Compound	Symmetry	Theory	Cell volume per atom [A^3/atom]
AgCoPd2As2	P-4m2	DFT-PBEsol	15.1